La3YIn4S12 (space group Pm) | PBEsol | lowest zone-center optical phonon frequency (negative if imaginary) 33.36 cm-1 | average ε∞ 8.694 | static refractive index n(0) averaged over directions 2.949
Ba4ZnCd (space group Cmmm), -3% biaxial strain in the (001) plane | PET-OMat-S (machine-learned potential) | lowest zone-center optical phonon frequency (negative if imaginary) 34.81 cm-1